Calculated properties

[revPBE+D3] Cd₂AsI in P3m1: conventional cell volume (Z = 1) = 134.6 Å³, volume per atom = 33.64 Å³
[LDA] GaInPSb in R3m: conventional cell volume (hexagonal axes, 12 atoms) = 320.0 Å³
[r2SCAN] Zn₁₅Cu₂Sc₂ in R3̄m: conventional cell volume (hexagonal axes) = 832.8 Å³, number of formula units Z = 3, volume per atom = 14.61 Å³
[PBEsol+D3(BJ)] cadmium chloride in R3̄m: conventional cell volume (hexagonal axes, Z = 3) = 208.5 Å³
[revTPSS] In2CF2 in P-3m1: conventional cell volume (Z = 1) = 66.19 Å³
[PBE+D3(BJ)] Sn2Mo2S3Te5 in Pm: conventional cell volume = 297.0 Å³, number of atoms in the cell = 12, volume per atom = 24.75 Å³
[LDA] dinickel silicide in P6̄2m: conventional cell volume (Z = 3) = 93.60 Å³, volume per atom = 10.40 Å³
[r2SCAN] wurtzite-stannite copper zinc silicon selenide: conventional cell volume (Z = 2) = 338.1 Å³
[vdW-DF3-opt2] Nb2PtAl3 in R-3m: conventional cell volume (hexagonal axes) = 281.2 Å³, number of formula units Z = 3
[vdW-DF-cx] AlGaCu₂O₄ in P3̄m1: conventional cell volume = 84.85 Å³, number of formula units Z = 1
[r²SCAN+rVV10] Pd2Se3 in R-3m: conventional cell volume (hexagonal axes, Z = 3) = 284.2 Å³
[HISS] ZnRh₂Ru in I4̄m2: conventional cell volume = 106.6 Å³, number of formula units Z = 2